[DFT-r2SCAN] LuPuO4 (P4/mmm) (remark: the magnetic order is undecided): total magnetic moment per formula unit = 3.0 μB
[DFT-PBEsol] Ta17Zn5 (P2/m): total magnetic moment per formula unit = 0.00 μB
[DFT-r2SCAN] Ba2HgTe2 (P4/nmm): total magnetic moment per formula unit = 0.00 μB
[DFT-r2SCAN] TiVGeC (P-3m1): total magnetic moment per formula unit = 0.00 μB
[DFT (LDA)] V4Se3S5 (Cm): total magnetic moment per formula unit = 0.00 μB
[DFT-r2SCAN] Pb5TiV4O15 (Cmm2): total magnetic moment per formula unit = 0.00 μB
[r2SCAN+rVV10] BaHfSeS2 (Pnma): total magnetic moment per formula unit = 0.00 μB
[r2SCAN0] CsPr2LuI2O12 (R-3) (remark: 4f moments left out): total magnetic moment per formula unit = 0.00 μB
[DFT-r2SCAN] WGa26As27 (F-43m) (remark: the magnetic order is undecided): total magnetic moment per formula unit = 1.00 μB
[DFT-r2SCAN] FeRh5Zn2 (I4/mmm): total magnetic moment per formula unit = 0.00 μB
[HSEsol] TlMnIBr2 (Pnma): total magnetic moment per formula unit = 0.00 μB
[PBE0] magnesium metavanadate (MgV2O6) (C2/m): total magnetic moment per formula unit = 0.00 μB